Simulation summary

Within DD-r2SCANH with spin-orbit coupling, zinc-blende MgTe is found to have a bandgap difference (lowest direct − fundamental, DD-r2SCANH) of 0.00 eV.
Within DD-r2SCANH with spin-orbit coupling, GeS2 (C2/c) is found to have a bandgap difference (lowest direct − fundamental, DD-r2SCANH) of 0.20 eV.